First-principles data

HfO2(110) (polar orthorhombic hafnia structure) covered by Cr(110); r²SCAN+rVV10; spacing: 1.44 Å
CaAg6Ga2 (P4/mmm); r²SCAN; states at the Fermi level: 0.33 per eV per atom
CH7F5N6O2S (P-1); r²SCAN+rVV10; formation energy: -0.65 eV/atom
S74Ga26 glass; r²SCAN with HSE06's shift (remark: a learned potential made the glass); refractive index at 1550 nm: 2.188